Computed values

Formula & Space group & Method & Interband absorption onset energy [eV] & Solar absorptance at zero transmittance [%] & T$_{lum}$ (film thickness 10 nm) [%] & Spectral extent of optical hyperbolicity [eV] & Mean ε2 over 800–2500 nm (interband only, no Drude term) \\
\hline
HgGaBr & P3m1, no. 156 & r2SCAN+rVV10 & 1.46 & 64 & 36 & 0.00 & 0.20 \\